[DFT-LDA] tetragonal ZrAgGa5 (space group P4/mmm): cell volume V = 121.2 Å³, number of formula units Z = 1
[r2SCAN meta-GGA] tetragonal Ba3In2O6 (space group I4/mmm): volume of the conventional unit cell = 382.4 Å³, number of atoms in the cell = 22
[optB88-vdW] monoclinic Hf2NbTe6 (space group C2/m): conventional cell volume (Z = 2) = 563.4 Å³, volume per atom = 31.30 Å³
[SevenNet-0 (machine-learned potential)] MnBiO3 (space group Pm-3m): unit cell volume (Z = 1) = 61.01 Å³, volume per atom = 12.20 Å³
[r2SCAN meta-GGA] hexagonal BaSrIn2Sn2 (space group P63/mmc): volume of the conventional unit cell = 401.9 Å³, number of formula units Z = 2, volume per atom = 33.49 Å³
[DFT (PBEsol)] hexagonal TaSn2 (space group P6422): volume of the unit cell = 181.9 Å³, number of atoms in the cell = 9
[r²SCAN+U] orthorhombic calcium chromite (space group Pmmn): unit cell volume = 327.6 Å³, number of atoms in the cell = 28
[vdW-DF2] tetragonal LaMo2SiGeC (space group P4mm): conventional cell volume (6 atoms) = 107.9 Å³
[r²SCAN+U] monoclinic Ni2Se3O8 (space group C2/c): unit cell volume = 727.0 Å³, number of atoms in the cell = 52
[r2SCAN meta-GGA] orthorhombic La2RhIr (space group Amm2): conventional cell volume (Z = 2) = 190.1 Å³
[r2SCAN meta-GGA] monoclinic Cd4ZnSTe2Se2 (space group C2): unit-cell volume (40 atoms) = 1170 Å³
[HSE06 hybrid DFT] monoclinic Mg6Ga3SiGe2 (space group C2): cell volume (Z = 2) = 474.5 Å³
[rev-vdW-DF2] YHfZr (space group P3m1): unit cell volume (Z = 1) = 74.86 Å³
[rVV10] tetragonal TiMoN (space group P4/nmm): cell volume V (Z = 2) = 73.13 Å³
[LAK] scheelite-type lithium gadolinium tetrafluoride: conventional cell volume = 300.2 Å³, number of atoms in the cell = 24, volume per atom = 12.51 Å³
[HSE06 hybrid DFT] orthorhombic Hf2Sb (space group Fmmm): cell volume (24 atoms) = 525.5 Å³